* rhombohedral Li$_{3}$Pd$_{4}$Be$_{16}$Al in R3m: phonons alone in r2SCAN, at 300 K phonon-limited resistivity at 300 K 17.77 μΩ cm
* Nb$_{2}$CS$_{2}$ contact to MoTe$_{2}$ monolayer: r2SCAN+rVV10 with HSE06 band edges (remark: this method failed a lab check: a barrier's change between two contacts, against spectra) electron barrier 1.377 eV, hole barrier -0.001 eV
* tetragonal Sc$_{4}$Pb$_{2}$N in I4/mmm: r²SCAN electrons per atom (filled shells, Sc 3d) 1.7, band centre from the Fermi level (filled shells, Sc 3d) -2.41 eV, electrons per atom (filled shells, Pb 6s) 1.5, band centre from the Fermi level (filled shells, Pb 6s) -9.28 eV, electrons per atom (filled shells, Pb 6p) 3.4, band centre from the Fermi level (filled shells, Pb 6p) -2.39 eV
* orthorhombic CaZrO3 in Pnma, interstitial H: HSE transition level above valence band (+1/-1) 4.33 eV, transition level below conduction band (+1/-1) 1.33 eV
* orthorhombic Ce$_{2}$Si$_{7}$ in Cmmm: r²SCAN plasma frequency 3.89 eV, rms Fermi velocity 3.67 ×10⁵ m/s, resistivity times mean free path 13.0 ×10⁻¹⁶ Ω m², lowest plasma frequency 3.56 eV, highest plasma frequency 4.26 eV, resistivity times mean free path along best axis 11.0 ×10⁻¹⁶ Ω m²
* trigonal K$_{2}$Ca$_{2}$Ge$_{2}$O$_{7}$ in P$\bar{3}$1m: r²SCAN field gradient Vzz (K) -3.36 ×10²¹ V/m², field gradient's asymmetry (K) 0.00, quadrupole coupling size (K) 4.90 MHz, highest NQR line (K) 2.45 MHz, field gradient Vzz (Ca) -0.56 ×10²¹ V/m², field gradient's asymmetry (Ca) 0.00
* holmium palladium silicide (HoPd₂Si) in Pnma, (101) surface: r²SCAN work function 3.2 eV
* orthorhombic BaNiC$_{2}$ in Amm2, mobile electrons: HSE06 with spin–orbit coupling Seebeck coefficient at 300 K (doping 1e+18 per cm³) -645 μV/K, Seebeck coefficient at 300 K (doping 1e+19 per cm³) -447 μV/K, Seebeck coefficient at 300 K (doping 1e+20 per cm³) -255 μV/K, Seebeck coefficient at 300 K (doping 1e+21 per cm³) -87 μV/K
* tetragonal Sr$_{2}$CuMnO$_{3}$S in P4/nmm: r²SCAN interband ε2 (0.5 eV) 5.0, interband ε2 (0.75 eV) 2.6, interband ε2 (1 eV) 3.3, interband ε2 (1.25 eV) 1.7, interband ε2 (1.5 eV) 1.3, interband ε2 (2 eV) 0.77
* monoclinic Na$_{2}$In$_{2}$SeTe$_{3}$ in C2: r²SCAN lowest optical phonon at the zone centre (negative if imaginary) 36.76 cm⁻¹, mean electronic relative permittivity 5.497, long-wavelength refractive index (mean over directions) 2.345
* Mg3Pd2Au in P4/mmm: r²SCAN interband ε2 (3 eV) 5.6, interband ε2 (5 eV) 3.0
* monoclinic LaV$_{3}$O$_{9}$ in P2$_{1}$/m, antisite La on the vanadium sublattice, site 2e at 0.74 0.25 0.35: r2SCAN with HSE06 band edges emission width at 300 K (electron capture at charge -1) 0.63 eV